Simulation summary

formula & space group & functional & magnetic moment per formula unit [μB] \\
\hline
Li2Ba(O2)2 & C2/c & DFT-HSE06 & 0.00 \\
tetragonal Ta$_3$Fe$_5$B$_2$ & P4/mbm & DFT-PBE & 0.21 \\